Computed values

Crystal, Symmetry, Method, Remark, Result
TaNi5, Cmmm, r2SCAN+rVV10, -, net magnetic moment 0.00 μB per formula unit
LaYSc6, P-6m2, DFT-r2SCAN, -, net magnetic moment 4.34 μB per formula unit
Na6MnO4, P63mc, DFT-PBE, other calculations of this phase find no net moment, magnetic moment 4.99 μB per formula unit
pyrophanite (manganese metatitanate), R-3, DFT-r2SCAN, -, magnetic moment 0.00 μB per formula unit
Ni2Cr3CGe3, P63/mcm, DFT-PBE, another spin order may be lower, magnetic moment 2.2 μB per formula unit
NaGeB3, R-3m, DFT-r2SCAN, -, magnetic moment 0.00 μB per formula unit
IrGa, P213, DFT-r2SCAN, -, total spin moment 0.00 μB per formula unit
TaVCo2Sb2, P-4m2, rSCAN, another spin order may be lower, magnetic moment per formula unit 2.00 μB